First-principles data

crystal, symmetry, functional, remark, energy of mixing from SnAs and YAs in the Fm-3m structure [meV/atom]
YSnAs2, P4/mmm, DFT (r2SCAN), doubtful: the cell and its end members may not have kept one structure, 93.36